Calculated properties

## trigonal Hf3C2N [P-3m1, trigonal]
RPA@r2SCAN results
heat of formation: -1.37 eV/atom

## tetragonal RuSrBa2O6 [I4/m, tetragonal]
SevenNet-l3i5 (machine-learned potential) results
remark: not the ground state
heat of formation: -2.09 eV/atom

## rhombohedral Al7Pd2Y3 [R-3m, rhombohedral]
LDA results
remark: doubtful: it includes the strain energy of another functional's geometry
heat of formation: -0.72 eV/atom

## orthorhombic LaTe2S [Cmcm, orthorhombic]
r2SCAN+rVV10 results
heat of formation: -1.50 eV/atom